Calculated properties

Compound & Symmetry & Functional & Remark & Result \\
\hline
Ga2NAs & R3m & GGA-PBEsol & - & cell volume (hexagonal axes) 200.0 Å³; number of formula units Z 3 \\
AgCu$_2$PTe$_4$ & Ama2 & PET-OMat-S (machine-learned potential) & - & cell volume 884.5 Å³; number of formula units Z 4 \\
LiAlVP3 & Ama2 & PET-MAD-S 1.6 (machine-learned potential) & doubtful: it relaxed to a cell whose proportions differ from the given one's by over 8% & cell volume 448.6 Å³; number of formula units Z 4 \\
Ge5S2SeTe2 & R-3m & GGA-PBEsol & - & cell volume (hexagonal axes) 662.4 Å³; number of formula units Z 3 \\
NbSn2 & I4/mmm & r2SCAN meta-GGA & - & cell volume (6 atoms) 124.5 Å³ \\
La$_3$Ni$_2$Zn$_4$ & C2/m & r2SCAN meta-GGA & - & cell volume 385.9 Å³; number of formula units Z 2; volume per atom 21.44 Å³ \\
FeB-type hafnium monosilicide & Pnma & PET-MAD-S 1.6 (machine-learned potential) & - & cell volume (8 atoms) 135.5 Å³; volume per atom 16.94 Å³ \\
nickel cyanamide & P-6m2 & r2SCAN meta-GGA & - & cell volume (8 atoms) 78.89 Å³ \\